DFT results

Rb3BeCl5 (I4/mcm)
functional: r2SCAN+rVV10 shifted to the HSE06 gap
long-wavelength refractive index: 1.62
high-frequency dielectric constant: 2.63
optical constant n at 589 nm: 1.64
birefringence in the long-wavelength limit: 0.001
birefringence (λ = 589 nm): 0.001
reciprocal dispersive power: 55

SbAtBr2 (C2/m)
functional: r2SCAN shifted to the HSE06 gap with spin–orbit coupling
long-wavelength refractive index: 2.76
high-frequency dielectric constant: 7.61
optical constant n at 589 nm: 3.59
birefringence in the long-wavelength limit: 0.482
birefringence (λ = 589 nm): 1.291
photon energy at which the direct absorption coefficient reaches 1 μm⁻¹: 1.87 eV

monoclinic UPbNa$_{2}$Cl$_{8}$ (P2/m)
functional: r2SCAN+U shifted to the HSE06 gap
long-wavelength refractive index: 1.74
high-frequency dielectric constant: 3.02
optical constant n at 589 nm: 1.77
birefringence in the long-wavelength limit: 0.077
birefringence (λ = 589 nm): 0.085

monoclinic lanthanum tungsten nitride (LaWN$_{3}$) (C2/c)
functional: r2SCAN shifted to the HSE06 gap
long-wavelength refractive index: 2.55
high-frequency dielectric constant: 6.48
optical constant n at 589 nm: 2.70
birefringence in the long-wavelength limit: 0.204
birefringence (λ = 589 nm): 0.239
reciprocal dispersive power: 13

triclinic BeBaP$_{2}$O$_{7}$ (P-1)
functional: r2SCAN shifted to the HSE06 gap
long-wavelength refractive index: 1.64
high-frequency dielectric constant: 2.69
optical constant n at 589 nm: 1.65
birefringence in the long-wavelength limit: 0.016
birefringence (λ = 589 nm): 0.016
reciprocal dispersive power: 82

monoclinic C$_{8}$H$_{4}$N$_{2}$S$_{2}$ (P2$_{1}$/c)
functional: r2SCAN+rVV10 shifted to the HSE06 gap
long-wavelength refractive index: 2.04
high-frequency dielectric constant: 4.15
optical constant n at 589 nm: 2.14
birefringence in the long-wavelength limit: 0.613
birefringence (λ = 589 nm): 0.722
reciprocal dispersive power: 13

monoclinic Mn$_{5}$Zn$_{4}$Te$_{3}$O$_{18}$ (C2/c)
functional: r2SCAN+U shifted to the HSE06 gap
long-wavelength refractive index: 1.97
high-frequency dielectric constant: 3.86
optical constant n at 589 nm: 2.04
birefringence in the long-wavelength limit: 0.031
birefringence (λ = 589 nm): 0.046
photon energy at which the direct absorption coefficient reaches 1 μm⁻¹: 2.67 eV

monoclinic TiMn$_{2}$Tl$_{2}$Se$_{4}$ (C2/m)
functional: r2SCAN shifted to the HSE06 gap
long-wavelength refractive index: 3.02
high-frequency dielectric constant: 9.14
optical constant n at 589 nm: 3.56
birefringence in the long-wavelength limit: 0.206
birefringence (λ = 589 nm): 0.657
photon energy at which the direct absorption coefficient reaches 1 μm⁻¹: 1.37 eV

triclinic PuCsBS$_{4}$ (P-1)
functional: r2SCAN shifted to the HSE06 gap
long-wavelength refractive index: 2.55
high-frequency dielectric constant: 6.48
optical constant n at 589 nm: 2.36
birefringence in the long-wavelength limit: 0.386
birefringence (λ = 589 nm): 0.499
photon energy at which the direct absorption coefficient reaches 1 μm⁻¹: 1.36 eV

monoclinic C$_{15}$H$_{13}$N$_{3}$O$_{4}$ (P2$_{1}$)
functional: r2SCAN+rVV10 shifted to the HSE06 gap
long-wavelength refractive index: 1.87
high-frequency dielectric constant: 3.51
optical constant n at 589 nm: 1.98
birefringence in the long-wavelength limit: 0.506
birefringence (λ = 589 nm): 0.631
photon energy at which the direct absorption coefficient reaches 1 μm⁻¹: 2.67 eV

NaPaBrCl4 (C2/m)
functional: r2SCAN+rVV10 shifted to the HSE06 gap
long-wavelength refractive index: 1.66
high-frequency dielectric constant: 2.75
optical constant n at 589 nm: 1.68
birefringence in the long-wavelength limit: 0.039
birefringence (λ = 589 nm): 0.043
reciprocal dispersive power: 38

rhombohedral Rh$_{2}$Ba$_{3}$O$_{9}$ (R-3c)
functional: r2SCAN shifted to the HSE06 gap
long-wavelength refractive index: 2.60
high-frequency dielectric constant: 6.74
optical constant n at 589 nm: 3.33
birefringence in the long-wavelength limit: 0.047
birefringence (λ = 589 nm): 0.469
photon energy at which the direct absorption coefficient reaches 1 μm⁻¹: 2.20 eV

monoclinic EuCrO$_{5}$H (P2$_{1}$/c)
functional: r2SCAN shifted to the HSE06 gap
long-wavelength refractive index: 2.02
high-frequency dielectric constant: 4.10
optical constant n at 589 nm: 2.10
birefringence in the long-wavelength limit: 0.047
birefringence (λ = 589 nm): 0.064
reciprocal dispersive power: 16

trigonal Bi$_{3}$TeBr$_{7}$ (P3m1)
functional: r2SCAN shifted to the HSE06 gap with spin–orbit coupling
long-wavelength refractive index: 2.61
high-frequency dielectric constant: 6.82
optical constant n at 589 nm: 3.34
birefringence in the long-wavelength limit: 0.129
birefringence (λ = 589 nm): 0.613
photon energy at which the direct absorption coefficient reaches 1 μm⁻¹: 2.15 eV

orthorhombic MgSr$_{3}$SiN$_{4}$ (Pnna)
functional: r2SCAN shifted to the HSE06 gap
long-wavelength refractive index: 2.21
high-frequency dielectric constant: 4.87
optical constant n at 589 nm: 2.31
birefringence in the long-wavelength limit: 0.024
birefringence (λ = 589 nm): 0.038
photon energy at which the direct absorption coefficient reaches 1 μm⁻¹: 3.24 eV

cubic V$_{2}$TiO$_{4}$ (Fd-3m)
functional: r2SCAN+U shifted to the HSE06 gap
long-wavelength refractive index: 2.48
high-frequency dielectric constant: 6.14
optical constant n at 589 nm: 2.99
photon energy at which the direct absorption coefficient reaches 1 μm⁻¹: 2.18 eV
computed energy difference ΔE (absorption onset minus band gap): 0.11 eV
photon energy at which the direct absorption coefficient reaches 10 μm⁻¹: 2.37 eV

trigonal Sr$_{2}$RaAs$_{2}$ (P-3m1)
functional: r2SCAN+rVV10 shifted to the HSE06 gap
long-wavelength refractive index: 2.56
high-frequency dielectric constant: 6.56
optical constant n at 589 nm: 3.11
birefringence in the long-wavelength limit: 0.058
birefringence (λ = 589 nm): 0.019
photon energy at which the direct absorption coefficient reaches 1 μm⁻¹: 2.06 eV

Y2Ge2O7 (P-1)
functional: r2SCAN shifted to the HSE06 gap
long-wavelength refractive index: 1.84
high-frequency dielectric constant: 3.38
optical constant n at 589 nm: 1.86
birefringence in the long-wavelength limit: 0.022
birefringence (λ = 589 nm): 0.023
reciprocal dispersive power: 50
expt.: Y2Ge2O7 (P41212): refractive index 1.84

monoclinic ordered Mg$_{0.5}$Cd$_{0.5}$Cl$_{2}$ (C2/m)
functional: r2SCAN+rVV10 shifted to the HSE06 gap
long-wavelength refractive index: 1.78
high-frequency dielectric constant: 3.16
optical constant n at 589 nm: 1.80
birefringence in the long-wavelength limit: 0.044
birefringence (λ = 589 nm): 0.047
reciprocal dispersive power: 43

tetragonal LiBSe$_{2}$ (I-42d)
functional: r2SCAN shifted to the HSE06 gap
long-wavelength refractive index: 2.42
high-frequency dielectric constant: 5.87
optical constant n at 589 nm: 2.53
birefringence in the long-wavelength limit: 0.026
birefringence (λ = 589 nm): 0.023
reciprocal dispersive power: 18

Rb3Tl2InCl6 (C2/m)
functional: r2SCAN+rVV10 shifted to the HSE06 gap
long-wavelength refractive index: 1.81
high-frequency dielectric constant: 3.28
optical constant n at 589 nm: 1.86
birefringence in the long-wavelength limit: 0.003
birefringence (λ = 589 nm): 0.003
reciprocal dispersive power: 23

orthorhombic Be$_{2}$ZnS$_{3}$ (Fdd2)
functional: r2SCAN shifted to the HSE06 gap
long-wavelength refractive index: 2.26
high-frequency dielectric constant: 5.10
optical constant n at 589 nm: 2.32
birefringence in the long-wavelength limit: 0.012
birefringence (λ = 589 nm): 0.014
reciprocal dispersive power: 28

monoclinic C$_{16}$H$_{24}$Cl$_{4}$CuN$_{2}$ (C2)
functional: r2SCAN+rVV10 shifted to the HSE06 gap
long-wavelength refractive index: 1.68
high-frequency dielectric constant: 2.81
optical constant n at 589 nm: 1.71
birefringence in the long-wavelength limit: 0.064
birefringence (λ = 589 nm): 0.070
reciprocal dispersive power: 28

triclinic BiGeF$_{5}$ (P1)
functional: r2SCAN shifted to the HSE06 gap
long-wavelength refractive index: 1.72
high-frequency dielectric constant: 2.95
optical constant n at 589 nm: 1.75
birefringence in the long-wavelength limit: 0.026
birefringence (λ = 589 nm): 0.029
reciprocal dispersive power: 33